Computed values

W2Si3As3S4 (P-6, hexagonal) by DFT-HSE06 => calculated smallest valence-to-conduction band separation at the same k-point 1.66 eV
CaSeO3 (Pnma, orthorhombic), T/K = 600 by DFT-r2SCAN => lattice contribution to the thermal conductivity along a within one grain of size 100 nm 2.0 W/mK, lattice thermal conductivity along the b axis within a single 100 nm grain 2.5 W/mK, κ_L along c in a single 100 nm grain 2.3 W/mK
Hf5C4O (C2/m, monoclinic) by DFT-r2SCAN => Im ε_inter at ħω = 3 eV 8.4, Im ε_inter at ħω = 5 eV 8.2
AlGaNi2Y2 (Pm, monoclinic) by DFT-r2SCAN => average net Bader charge per Y atom 1.57 e, average net Bader charge per Ni atom -1.60 e, average net Bader charge per Ga atom -0.56 e, average net Bader charge per Al atom 0.64 e